Formula  Symmetry  Theory  Formation energy [eV/atom]
AgTeO3  P21/m  MACE-MPA-0 (machine-learned potential)  -0.88
Cs3PS3  R3m  r2SCAN  -1.14
CoPO<sub>4</sub>  #29  r2SCAN+U  -1.88
CsBaHf<sub>4</sub>Sb<sub>4</sub>N<sub>2</sub>  #123  r2SCAN  -1.11